DFT results

orthorhombic B1 N1 Ti2 [Cmcm] (uniaxially strained by -1.5% along [010]) was studied in r²SCAN, where its atomic volume equals 10.1 Å³/atom.
Within r²SCAN, CsBe2I5 [C2] is found to have an atomic volume of 38.9 Å³/atom.
Within r2SCAN+rVV10, trigonal S2 Se1 Te1 Zr2 [P3m1] is found to have an atomic volume of 25.5 Å³/atom.
Within PET-OMAD-S+D3(BJ) (machine-learned potential), cubic Ba2 H6 Mg1 [Fm-3m] is found to have an atomic volume of 13.5 Å³/atom.